First-principles data

Q: What does DFT-r2SCAN give for Sc2ZrN3 [Immm]?
A: The electron-phonon coupling constant λ is 0.348 and the electrons' mean free path at 300 K is 12.81 nm.